Simulation summary

Crystal  Space group  System  Theory  Remark  Result
trigonal Lu2O2Te  No. 164  -  r2SCAN  -  density 9.49 g/cm³; energy above competing phases 89 meV/atom; cohesive energy 6.40 eV/atom
amorphous Zn39In31Zr30 oxide  -  -  r²SCAN+rVV10  a learned potential made the glass  density 5.91 g/cm³
orthorhombic MgGeO2  No. 29  without spin polarization  r2SCAN  -  density 3.43 g/cm³; cohesive energy 4.81 eV/atom
orthorhombic Zn3PtO5  No. 31  -  r2SCAN  -  density 7.68 g/cm³; energy above competing phases 9 meV/atom; cohesive energy 4.01 eV/atom